Sc5Zr4 [I4/mmm]; r²SCAN; volume of the unit cell (Z = 2) 435.6 Å³; volume per atom 24.20 Å³
BaPtGa3 [I4mm]; r²SCAN; unit cell volume (10 atoms) 218.3 Å³